formula  space group  case  method  E_bind (single P interstitial) [eV]  lattice volume expansion due to a single phosphorus interstitial [Å^3]  net spin moment change of the simulation cell after inserting one phosphorus atom [Bohr magnetons]
TaNi6Al  P63/mmc  interstitial P atom  r2SCAN  -2.11  18.3  0.00